First-principles data

r2SCAN meta-GGA run on InB5O8(OH)2 (C2, no. 5) finished: rms displacement at 298 K (In, a) = 0.059 Å, rms displacement at 298 K (In, b) = 0.063 Å, rms displacement at 298 K (In, c) = 0.056 Å, rms displacement at 298 K (H, a) = 0.142 Å, rms displacement at 298 K (H, b) = 0.136 Å, rms displacement at 298 K (H, c) = 0.117 Å
r²SCAN+rVV10 run on tetradymite-type Sb2Te2Se finished: rms displacement at 298 K (Sb, c) = 0.152 Å, rms displacement at 298 K (Sb, perpendicular to c) = 0.111 Å, rms displacement at 298 K (Te, c) = 0.134 Å, rms displacement at 298 K (Te, perpendicular to c) = 0.105 Å, rms displacement at 298 K (Se, c) = 0.118 Å, rms displacement at 298 K (Se, perpendicular to c) = 0.103 Å
r²SCAN+U run on β-cobalt tetraborate finished: rms displacement at 298 K (Co, a) = 0.060 Å, rms displacement at 298 K (Co, b) = 0.069 Å, rms displacement at 298 K (Co, c) = 0.069 Å, rms displacement at 298 K (B, a) = 0.058 Å, rms displacement at 298 K (B, b) = 0.058 Å, rms displacement at 298 K (B, c) = 0.057 Å
r2SCAN meta-GGA run on La2NSeF (C2/m) finished: rms displacement at 298 K (La, a) = 0.092 Å, rms displacement at 298 K (La, b) = 0.079 Å, rms displacement at 298 K (La, c) = 0.084 Å, rms displacement at 298 K (N, a) = 0.089 Å, rms displacement at 298 K (N, b) = 0.089 Å, rms displacement at 298 K (N, c) = 0.087 Å